Compound	Space group	System	Functional	Remark	Result
L12 Mn3Ge	-	+1% equibiaxial strain in (001)	PBEsol+DMFT	-	largest lasting magnetic moment of any d shell in the paramagnetic regime 2.946 μ_B; max. instantaneous d moment 3.271 μ_B
AuBiAs	P3m1	-	r2SCAN	-	400–700 nm absorption cross section per volume of a sphere in water in the small-particle limit 5.8 μm²/μm³; 700–1350 nm absorption cross section per volume of a sphere in water in the small-particle limit 1.5 μm²/μm³
C3H7NS	P212121	-	r2SCAN+rVV10	-	bulk modulus divided by modulus of rigidity 2.55; longitudinal sound velocity vL 3.59 km s⁻¹; sound velocity vT (shear mode) 1.82 km s⁻¹; average speed of sound 2.04 km s⁻¹; θ_Debye 286 K; κph,min 0.89 W/(m·K)
K4Na2AsSb	P-6m2	-	PBEsol	-	bulk modulus B0 16 GPa
YZnGa	Immm	-	r2SCAN	-	electronic density of states at the Fermi level N(EF) 0.57 per eV per atom
Cu2FeGeSe4	I-42m	-	r2SCAN	-	average on-site harmonic force constant for copper 70 N/m; average on-site harmonic force constant for iron 113 N/m; average on-site harmonic force constant for germanium 178 N/m; average on-site harmonic force constant for selenium 135 N/m
Li5AlO4	P2/m	-	GW (G0W0@r2SCAN)	-	calculated minimum direct band gap 8.037 eV
La3CuO	Pnma	-	r2SCAN	-	Drude plasma energy ħΩ_p 2.02 eV; rms electron group velocity at EF 2.50 ×10⁵ m/s; λ × ρ0 31.6 ×10⁻¹⁶ Ω m²; minimum unscreened plasma frequency 1.86 eV; largest intraband plasma frequency 2.19 eV; resistivity × MFP along the best axis 27.2 ×10⁻¹⁶ Ω m²
Pm-3m BaSnO3(110) on I-42d CuGaTe2(110)	-	-	r2SCAN+rVV10	-	work of separation per unit area 1.18 J/m2; smallest cross-interface atomic separation 1.88 angstrom; interface dipole barrier -0.211 eV
Nb12O29(SeO4)	C2	-	r2SCAN	-	dNN(Se–O) 1.64 angstrom; dNN(Nb–O) 1.78 angstrom
CdTc2O8	P-3m1	-	r2SCAN+rVV10	-	mean Bader atomic volume of cadmium 14.4 Å3; mean Bader atomic volume of technetium 10.6 Å3; mean Bader atomic volume of oxygen 15.9 Å3
Pd5GaP	P4/mmm	conduction electrons	r2SCAN + spin-orbit coupling	The undoped crystal's own electrons and holes change the coefficient by 10 μV/K or more up to 10²¹ per cm³ at 300 K, up to 10²¹ at 600 K and up to 10²¹ at 900 K, and the second set's often at heavier doping and lower temperature too. Those values hang on the overlap, and on giving electrons and holes the same relaxation time. r2SCAN can close a real gap	peak thermoelectric power factor per relaxation time at 300 K 0.35 ×10¹⁰ W/(m K² s); peak thermoelectric power factor per relaxation time at 600 K 1.2 ×10¹⁰ W/(m K² s); peak thermoelectric power factor per relaxation time at 900 K 2.8 ×10¹⁰ W/(m K² s)
ErRh2Si2	I4/mmm	(103) surface, ending in Rh over Si	r2SCAN	-	scalar surface stress ½ Tr f (positive if tensile) 0.2 N/m
AlGaP2Te4Se4	P1	under uniaxial strain of +0.5% in the [100] direction	HSE06	-	longest Se–X distance (X = first-shell neighbor) 2.444 angstrom; average lateral strain -0.125 %
Nb3Te	Pm-3n	Te 3d core level, reference: NiTe2, in space group 164	r2SCAN	-	EB referred to the Fermi level 574.35 eV; ΔBE 1.73 eV; initial-state shift 1.20 eV; final-state part of the XPS binding energy shift 0.52 eV
Zn2TaMoO6	P21/m	-	r2SCAN+U and HSE06	-	maximum polar LO phonon wavenumber 746 cm-1